Simulation summary

Q: What does PBEsol give for rhombohedral CaLaN2H (space group R3m)?
A: The formation enthalpy is -1.04 eV/atom.

Q: What does DD-r2SCANH with spin-orbit coupling give for monoclinic SbI3 (space group C2/m)?
A: The offset of the lowest direct gap above the band gap computed with DD-r²SCANH is 0.08 eV.

Task: estimate the PET-OMat-S (machine-learned potential) result for Ga2AlP2Sb (space group I-4m2).
Answer: GH 37.41 GPa, isotropic Young's modulus in the Voigt–Reuss–Hill (VRH) scheme 93.97 GPa, elastic constant C11 122.3 GPa, elastic constant C12 25.02 GPa, elastic constant C13 47.01 GPa and elastic constant C33 95.29 GPa

Task: estimate the r²SCAN result for hexagonal Gd-Hg compound GdHg5 (space group P6322).
Answer: V/N 24.6 Å^3/atom

Task: estimate the r²SCAN result for La3Pt2Ge5 (space group Cmcm).
Answer: formation enthalpy -1.02 eV/atom

Q: What does r2SCAN+rVV10 give for tetragonal UNiSb2 (uranium nickel antimonide) (space group P4/nmm)?
A: The density is 10.23 g/cc, the energy relative to competing phases is 23 meV atom⁻¹, the cohesive energy (E_coh) is 4.65 eV/atom and the Fermi-level density of states is 0.68 per eV per atom.

Q: What does r2SCAN+rVV10 give for orthorhombic Ca4PtN3 (calcium platinum nitride) (space group Amm2)?
A: The magnetic moment is 0.00 μB per atom.

Task: estimate the r²SCAN result for FeB-type HfSi (space group Pnma).
Answer: magnetic moment 0.00 μB per atom

Task: estimate the r²SCAN result for löllingite (FeAs2) (uniaxial strain ε = +1.5% along [100]).
Answer: electron effective mass m* 1.24 m0

Task: estimate the a learned potential (on structures that it relaxed and DFT didn't) result for CsRb2BiF6 (space group R3) (ion: F, by: vacancy, directions: 1).
Answer: vacancy-mediated F migration barrier (MLIP) 0.31 eV

Q: What does PET-OMat-S (machine-learned potential) give for trigonal ZrSiC2 (space group P3m1) (remark: without LO-TO splitting)?
A: The highest phonon wavenumber at q = 0 (without LO–TO splitting) is 762 1/cm.

Measurements on unstrained ZnSe0.5Te0.5 (alloy, F-43m) find a band gap of 2.3 eV.
Q: What does WC give for tetragonal ordered ZnSe0.5Te0.5 (space group P-4m2) (uniaxial strain ε = +3% along [001])?
A: The theoretical band gap is 0.78 eV.

Task: estimate the Boltzmann equation in PET-OMAD, on a structure that the potential relaxed and DFT didn't result for monoclinic Li2TeO4 (space group C2/m) (temperature: 300).
Answer: average phonon thermal conductivity at room temperature from Boltzmann transport with an ML potential 24.06 W/(m K), maximum directional lattice thermal conductivity κ_lat at room temperature (BTE with MLIP force constants) 45.72 W/(m K), Boltzmann-transport lattice thermal conductivity κl along the poorest-conducting direction at room temperature from a machine-learned force field 8.91 W/(m K), κL,max/κL,min at room temperature (MLIP, BTE) 5.13, mean phonon thermal conductivity κph at room temperature for isotopically pure material (Boltzmann transport, machine-learned force field) 24.62 W/(m K) and mean frequency-normalised phonon linewidth at room temperature from MLIP-based Boltzmann transport 1.5 %

Task: estimate the LDA result for cubic ordered Nb0.5Ta0.5Ru (space group Fm-3m).
Answer: density of states N(E) averaged over approximately EF ± 0.2 eV 1.513 states/eV per atom and average vF 3.114 10⁵ m/s

Task: estimate the time-dependent LDA result for rhombohedral NpHfN2 (neptunium hafnium nitride) (space group R-3m).
Answer: energy of the dominant peak in the electron energy-loss spectrum from time-dependent DFT 21.4 eV

Task: estimate the r2SCAN+U result for tetragonal LiZnNiF6 (lithium zinc nickel fluoride) (space group P42nm).
Answer: density 4.32 g/cc and energy relative to competing phases 17 meV atom⁻¹

Q: What does LDA give for L10 PtZn (at a pressure of 2.5 GPa)?
A: The density of states N(E) averaged over approximately EF ± 0.2 eV is 0.206 states/eV per atom and the average vF is 11.63 10⁵ m/s.

Q: What does PBE give for MgCuAl2 (space group Cmcm)?
A: The density is 3.54 g/cc, the energy relative to competing phases is -47 meV atom⁻¹, the cohesive energy (E_coh) is 3.16 eV/atom and the Fermi-level density of states is 0.28 per eV per atom.

Q: What does PBEsol give for MgZnO2 (space group R-3m) (+0.8% uniaxial strain along [1-100])?
A: The lowest Γ-point phonon frequency excluding acoustic modes (imaginary reported as negative) is 155.9 1/cm.

Q: What does HSE06 give for orthorhombic PbTiGeO5 (space group Fmmm)?
A: The theoretical band gap is 4.15 eV.

Q: What does r²SCAN give for tetragonal Na2Cd2SnAs (sodium cadmium tin arsenide) (space group P4mm)?
A: The density is 5.11 g/cc, the energy relative to competing phases is 29 meV atom⁻¹, the cohesive energy (E_coh) is 2.07 eV/atom and the Fermi-level density of states is 0.14 per eV per atom.

Task: estimate the r2SCAN, of the electrons alone, at long wavelengths result for orthorhombic CsHgAs (cesium mercury arsenide) (space group Cmcm).
Answer: optical index n 2.456 and birefringence 0.782

Q: What does r²SCAN give for monoclinic Cu2B2S3 (space group C2/m)?
A: The V/N is 15.2 Å^3/atom.

Task: estimate the r²SCAN result for hexagonal Zr5SiSb3 (space group P63/mcm).
Answer: density 7.47 g/cc, energy relative to competing phases -19 meV atom⁻¹, cohesive energy (E_coh) 5.42 eV/atom and Fermi-level density of states 0.42 per eV per atom

As measured, unstrained Ti2Ag (MoSi2 type (C11b), I4/mmm) has a = 2.96, c = 11.85 Å (converted to the accepted unit cell).
Task: estimate the PBEsol result for Ti2Ag (space group I4/mmm) (+3% biaxial strain in the (001) plane).
Answer: a 2.987 Å, unit-cell edge length c 11.33 Å, density 6.689 g/cc, mean NN distance 2.804 Å, shortest bond length from Ti to its first coordination sphere 2.774 Å and longest Ti–neighbour distance in the first coordination sphere 2.987 Å

Q: What does r2SCAN+rVV10 give for cubic Li-Sr-Bi compound LiSrBi (space group F-43m)?
A: The G is 8.3 GPa and the Young modulus is 22.6 GPa.

Task: estimate the LDA (charged gate) result for H|Si2Ge4|H with 8×10¹² holes per cm².
Answer: Stark-effect gap shift ΔEg -181 meV

Task: estimate the RPBE result for NbAl (space group I41/amd).
Answer: theoretical band gap 0.00 eV

Q: What does PBE give for tetragonal GeGa2S4 (space group I-4m2)?
A: The formation enthalpy is -0.30 eV/atom.

Experiment gives GeS2 (amorphous) a refractive index of 2.1635 (at 532 nm).
Q: What does r2SCAN+rVV10 with independent particles and HSE06's gap, at long wavelengths give for orthorhombic GeS2 (space group Pmc21)?
A: The independent-particle birefringence Δn in the long-wavelength limit is 0.068 and the index of refraction n(λ → ∞) at the independent-particle level is 2.38.

Task: estimate the r2SCAN with the coupling to phonons result for orthorhombic Ca-Ir-Al compound CaIrAl (space group Cmcm).
Answer: electronic heat capacity coefficient γel (r2SCAN functional) 4.08 mJ/(mol K²)

Q: What does HSE06 give for tetragonal Ba3InS4Cl (space group I4/mcm)?
A: The theoretical minimum direct energy gap is 3.98 eV.